Simulation summary

compound; space group; functional; remark; heat of formation [eV/atom]
Ir₂LaZn₂; I4/mmm, no. 139; optB86b-vdW; doubtful: it includes the strain energy of another functional's geometry; -0.38
Ga₄GeW₂; P4/mbm, no. 127; r2SCAN+rVV10; -; 0.14
CuMgPdZn; F4̄3m, no. 216; r2SCAN-L; -; -0.35
Y2MgTe4; Fd-3m; r2SCAN+rVV10; -; -1.49